DFT results

At the AM05 level, the Mn-Ga-Al compound MnGaAl [Amm2, orthorhombic] (remark: other calculations of this phase find no net moment) shows a net moment per formula unit of 1.21 μB.
According to r2SCAN+rVV10, the scandium niobium antimonide Sc<sub>2</sub>NbSb<sub>2</sub> [P4/nmm, tetragonal] has a total spin moment of 0.00 μB/formula unit.
At the r2SCAN level, the Fe-Al compound Fe<sub>5</sub>Al [P4/mmm, tetragonal] shows a magnetic moment per formula unit of 12.65 μB.
At the r2SCAN level, the lanthanum rhodium antimonide La<sub>3</sub>Rh<sub>6</sub>Sb<sub>2</sub> [Im-3m, cubic] shows a total magnetic moment of 0.47 μB per formula unit.
According to r2SCAN, the magnesium rhodium antimonide MgRh<sub>2</sub>Sb [Fm-3m, cubic] has a magnetic moment of 0.83 μB per formula unit.
According to r2SCAN, the rubidium nickel tin oxide RbNiSn<sub>3</sub>O<sub>8</sub> [Cm, monoclinic] (remark: another spin order may be lower) has a total spin moment of 1.00 μB/formula unit.
According to r2SCAN+rVV10, AsF [Cmce] has a magnetic moment of 0.00 μB/formula unit.
According to PBE, the Ti-V-Al compound TiV<sub>2</sub>Al [Fm-3m, cubic] has a total magnetic moment per formula unit of 0.00 μB.